Computed values

r2SCAN meta-GGA run on Pd6PtAu5 (Cmmm) finished: theoretical band gap = 0.00 eV
HISS run on RaAg2SnSe4 (I222) finished: theoretical band gap = 1.49 eV